Formula & Space group & Functional & Cv (T = 50 K) [J/(mol K)] & Cv (T = 100 K) [J/(mol K)] & Cv (T = 200 K) [J/(mol K)] & Cv (T = 298 K) [J/(mol K)] & Cv (T = 600 K) [J/(mol K)] & Cv (T = 1000 K) [J/(mol K)] \\
\hline
InSiP3 & Pnma & r2SCAN & 23.5 & 53.0 & 90.5 & 106.0 & 119.5 & 123.0 \\
potassium phosphide K3P11 & #60 & r2SCAN+rVV10 & 88 & 165 & 262 & 302 & 336 & 344 \\